Simulation summary

EuIrSi3 [I4mm], (001) surface plane, terminated by Ir over 2 Si
functional: r²SCAN
electron work function: 4.7 eV

Mn8N [I4/mmm], (001) surface plane, terminated by Mn over 2 Mn
functional: r²SCAN
electron work function: 3.7 eV

Y2Ni2Sn [Immm], (101) surface plane, terminated by a half layer of Y over 2 Ni
functional: r²SCAN
electron work function: 3.0 eV

PdAsSe [P2_13], (110) surface plane, terminated by Se over Pd2AsSe
functional: r²SCAN
electron work function: 5.2 eV

SrCa2YS4 [P2/m], (10-1) surface, ending in SrCaS2 over CaYS2
functional: r²SCAN
electron work function: 1.5 eV

ordered PdIn0.5Ga0.5 [P6_3/mmc], (10-16) surface plane
functional: r²SCAN
electron work function: 4.4 eV

Pd8Pb [I4/mmm], (411) surface plane
functional: r²SCAN
electron work function: 4.8 eV

MnFe2Ni3 [C2/m], (100) surface plane, 11.1 Å film
functional: r²SCAN+rVV10
electron work function: 4.2 eV

CaPtIn2 [Cmcm], (100) surface, ending in CaPtIn2 over CaPtIn2
functional: r²SCAN
electron work function: 3.9 eV

Pd5SnSi [P4/mmm], (101) surface plane, terminated by Pd over Pd and Pd
functional: r²SCAN
electron work function: 4.4 eV

Rb3Hg2 [Immm], (001) surface plane
functional: r²SCAN
electron work function: 1.9 eV

YScB4 [P6/mmm], (0001) surface
functional: r²SCAN
electron work function: 3.2 eV

Pr3TiSb5 [P6_3/mcm], (10-11) surface plane, terminated by Sb over Pr
functional: r²SCAN+rVV10
electron work function: 4.2 eV

neodymium tetraboride [P4/mbm], (100) surface plane, terminated by NdB over B
functional: r²SCAN
electron work function: 3.2 eV

NpNi2Ge2 [I4/mmm], (100) surface, 8.0 Å film
functional: SOGGA
remark: not the ground state
electron work function: 4.0 eV

MoPt3Si4 [Pnma], (100) surface plane, terminated by 2 Si over MoPt3
functional: r²SCAN
electron work function: 5.0 eV

Cu2SiTe3 [Imm2], (101) surface plane, terminated by 2 Cu over Si
functional: r²SCAN+rVV10
electron work function: 4.8 eV

ScTiCu4In2 [P4/mmm], (100) surface plane, terminated by TiCu2In over ScCu2In
functional: r²SCAN
electron work function: 4.6 eV

cubic SFMO, (100) surface plane, terminated by Sr2O2 over FeMoO4
functional: r²SCAN
electron work function: 1.9 eV

Hf6PtSe2 [P-62m], (10-10) surface plane, 19.2 Å film
functional: r²SCAN+SOC
electron work function: 3.8 eV

TaNbAsP [Cm], (010) surface plane, 6.7 Å film
functional: PBEsol
electron work function: 4.7 eV

mattagamite (cobalt ditelluride), (110) surface plane
functional: r²SCAN
electron work function: 5.1 eV

AgCuCdSnSe4 [I-4], (001) surface plane, terminated by a half layer of AgCd over 2 Se
functional: r²SCAN+rVV10
electron work function: 3.7 eV

Ta8Ru [I4/mmm], (110) surface plane, 13.8 Å film
functional: PBEsol
electron work function: 4.9 eV